First-principles data

formula & space group & system & method & remark & result \\
\hline
orthorhombic Tl3ThF7 & Cmcm & - & DFT-r2SCAN & - & hole eff. mass (c direction) 0.41 mₑ; hole mass along the a-axis 46 mₑ \\
La2Pt4AuGe3 & P-4m2 & - & DFT-r2SCAN & - & N(EF) with SOC 0.47 per eV per atom \\
monoclinic ScMgZn11 & C2/m & - & DFT-r2SCAN & - & CIE L* 86; a* value -1; b* value -1; C* 1 \\
orthorhombic Sr2Au5Ga4 & Fmmm & - & DFT-r2SCAN & - & ε2^inter(0.5 eV) 92; ε2^inter(0.75 eV) 61; ε2^inter(1 eV) 45; ε2^inter(1.25 eV) 32; ε2^inter(1.5 eV) 22; ε2^inter(2 eV) 13 \\
monoclinic Ti4CuO2 & P2_1/m & no spin & DFT-r2SCAN & - & ρ_calc 5.57 g/cc; cohesive energy (E_coh) 5.63 eV/atom; density of states at the Fermi energy 0.591 per eV per atom \\
rhombohedral NiCo2MnTe6 & R3 & - & DFT-r2SCAN & - & plasma frequency 2.86 eV; √⟨v_F²⟩ 4.30 ×10⁵ m/s; interconnect figure of merit ρλ 28.6 ×10⁻¹⁶ Ω m²; lowest Drude plasma frequency 2.58 eV; highest plasma frequency ωp in any direction 3.34 eV; best-axis ρλ 24.0 ×10⁻¹⁶ Ω m² \\
tetragonal sodium hydroselenide & P4/nmm & - & rev-vdW-DF2 & - & photon energy at which the absorption coefficient reaches 10 μm⁻¹ 4.280 eV; reflectance at 589 nm 13.03 %; RI at 589 nm 2.130; imaginary refractive index (589 nm) 0.001; RI at 193 nm 1.863 \\
AlZrSbO6 & P42nm & electrons & r2SCAN + spin-orbit coupling & - & thermopower S with 1e+18 carriers/cm³ at 600 K -599 μV/K; thermopower S with 1e+19 carriers/cm³ at 600 K -402 μV/K; thermopower S with 1e+20 carriers/cm³ at 600 K -214 μV/K; thermopower S with 1e+21 carriers/cm³ at 600 K -84 μV/K \\
Pm-3m YAg(111) on Fm-3m Cu(111) & - & - & r2SCAN+rVV10 & - & ideal work of separation (W_sep) 2.65 J m-2; shortest interatomic distance across the interface 2.57 Å; contact potential difference (CPD) -1.49 eV \\
tetragonal lanthanum orthovanadate & I4_1/amd & +2.25% biaxial strain in the (001) plane & DD-RSH-CAM & - & computed minimum direct energy gap 6.317 eV \\
triclinic ordered BaSe1.5S0.5 & P1 & - & r2SCAN and r2SCAN+rVV10 & - & static k value 10.5 \\
cubic Ba2MnTaS6 & Fm-3m & - & r2SCAN + spin-orbit coupling & - & magnetocrystalline anisotropy coefficient 0.50 MJ/m³; magneto-crystalline anisotropy energy E_MCA 0.72 meV per magnetic atom \\
hexagonal YTeF & P6_3/mmc & - & DFT-PBEsol & - & formation energy -2.55 eV/atom \\
hexagonal ScAuAl & P-62c & - & DFT-r2SCAN & - & C_abs/V of a small sphere in water (400–700 nm) 16 μm²/μm³; C_abs/V of a small sphere in water (700–1350 nm) 4.0 μm²/μm³ \\
cubic ZrCuAgAl & F-43m & - & DFT-r2SCAN & metallic, and in good metals electrons carry most of the heat & B/G 3.68; longitudinal sound velocity 4.97 km/s; transverse sound velocity 2.22 km/s; average acoustic velocity 2.50 km/s; Debye temperature (ΘD) 293 K; minimum lattice contribution to the thermal conductivity 0.81 W m⁻¹ K⁻¹ \\
hexagonal HfSTe & P6_3mc & - & SCAN+rVV10 & - & formation energy -1.33 eV/atom \\